{"compound": "ScHfB₄", "space_group": "P6/mmm", "method": "r²SCAN", "avg. Bader vol. (Sc) [Å³]": 9.4, "avg. Bader vol. (Hf) [Å³]": 11.4, "avg. Bader vol. (B) [Å³]": 9.7}